Calculated properties

1. V₁₂SnMg₅O₃₆ (C2/m, No. 12): r2SCAN meta-GGA cell volume V (108 atoms) 1221 Å³, volume per atom 11.31 Å³
2. Ge2Si3C3 (P3m1): PET-OMAD-S (machine-learned potential) cell volume V 102.5 Å³, number of formula units Z 1
3. Zn₂HgCd₃Te₆ (P3m1, No. 156): DFT (PBEsol) cell volume V 385.0 Å³, number of formula units Z 1
4. Cd₄SrBaP₄ (C2/m, No. 12): r2SCAN meta-GGA cell volume V 498.2 Å³, number of formula units Z 2
5. ZrSnS4 (P2/m): r2SCAN+D3(BJ) cell volume V (6 atoms) 138.3 Å³
6. Sc₆As₂SeS₃ (C2, No. 5): BEEF-vdW cell volume V 465.4 Å³, number of atoms in the cell 24
7. Zr₈N₅ (Pm, No. 6): r2SCAN meta-GGA cell volume V (13 atoms) 193.7 Å³, volume per atom 14.90 Å³
8. InRhY (P-62m, No. 189): PET-OMat-S (machine-learned potential) cell volume V (9 atoms) 194.0 Å³
9. thortveitite-type scandium disilicate: PET-OMat-S (machine-learned potential) cell volume V (22 atoms) 260.3 Å³
10. YWO4 (Cmmm): DFT (PBEsol) cell volume V 154.4 Å³, number of atoms in the cell 12
11. Ge2N2O (Cmc21): DFT (PBEsol) cell volume V (Z = 4) 279.4 Å³, volume per atom 13.97 Å³
12. Mn₂Li₂OSe₂ (I4/mmm, No. 139): r2SCAN meta-GGA cell volume V 228.6 Å³, number of atoms in the cell 14
13. BiNiSe (Pmn2₁, No. 31): DFT (PBEsol) cell volume V 120.7 Å³, number of atoms in the cell 6
14. Y₆BTe₅ (C2/m, No. 12): r2SCAN+rVV10 cell volume V (24 atoms) 662.4 Å³, volume per atom 27.60 Å³
15. Pt₂CoV (P4/mmm, No. 123): r2SCAN meta-GGA cell volume V (Z = 1) 55.12 Å³
16. GaMnVC (P-6m2, No. 187): PET-OMat-S (machine-learned potential) cell volume V 92.43 Å³, number of atoms in the cell 8
17. CSi₅ (P3m1, No. 156): DFT-LDA cell volume V (Z = 2) 193.0 Å³
18. CoNiAl2 (P21): PET-OMat-S (machine-learned potential) cell volume V (Z = 2) 97.52 Å³
19. α-germanium monoselenide (Pnma, No. 62): DFT (PBEsol) cell volume V (8 atoms) 176.6 Å³
20. Li2Au (I4/mcm): DFT-LDA cell volume V (Z = 4) 200.3 Å³
21. Bi₂AuAgSr₂ (P-4m2, No. 115): r2SCAN+rVV10 cell volume V (6 atoms) 179.1 Å³
22. α-stannous oxide: optB86b-vdW cell volume V (Z = 2) 70.88 Å³
23. Ti₂Zr₃Ge₃C (P6₃/mcm, No. 193): r2SCAN meta-GGA cell volume V 294.1 Å³, number of atoms in the cell 18
24. InIrTiBa (F-43m, No. 216): r2SCAN meta-GGA cell volume V 342.8 Å³, number of formula units Z 4
25. LaBaBS₄ (C2/m, No. 12): PET-MAD-S 1.6+D3(BJ) (machine-learned potential) cell volume V (28 atoms) 675.4 Å³, volume per atom 24.12 Å³
26. ZnCdHg3STe4 (Cm): DFT-LDA cell volume V 616.5 Å³, number of formula units Z 2
27. Hg3TeCl4 (Pbca): r2SCAN+rVV10 cell volume V 1752 Å³, number of formula units Z 8
28. Ga3AlSb4 (Amm2): r2SCAN+D3(BJ)-ATM cell volume V (16 atoms) 458.1 Å³
29. Al₂GaIn₃N₆ (P3m1, No. 156): DFT (PBE) cell volume V (Z = 1) 161.7 Å³
30. Ge2Sn3 (R3m): DFT (PBEsol) cell volume V (hexagonal axes) 896.6 Å³, number of formula units Z 6
31. AlZn₂ (Cmcm, No. 63): r2SCAN meta-GGA cell volume V 187.9 Å³, number of atoms in the cell 12
32. SiGeO₄ (P2₁/c, No. 14): SevenNet-0 (machine-learned potential) cell volume V 106.0 Å³, number of formula units Z 2